DFT results

compound & symmetry & functional & ΔEf [eV per atom] \\
\hline
thallium copper manganese bromide (Tl₂Cu₂MnBr₆) & C2/m & r2SCAN+U+rVV10 & -0.76 \\
Ca₂Mg₃Ga intermetallic & R3̄m & r²SCAN & -0.22 \\